First-principles data

[r2SCAN] SnCl3 (C2), window: 150 450: wavenumber of the most intense Raman band in the 150–450 cm⁻¹ region = 278 cm-1, differential Raman cross-section per unit volume of the most intense peak between 150 and 450 cm⁻¹ = 1844.5 10⁻⁹ per cm and steradian, total Raman scattering efficiency in the 150–450 cm⁻¹ range (excluding LO modes) = 4645.7 10⁻⁹ per cm and steradian, area of the strongest Raman peak at 150–450 cm⁻¹ normalized to the total area above 50 cm⁻¹ (LO phonons omitted) = 23 %, maximum zone-center phonon frequency without the nonanalytic correction = 305 cm-1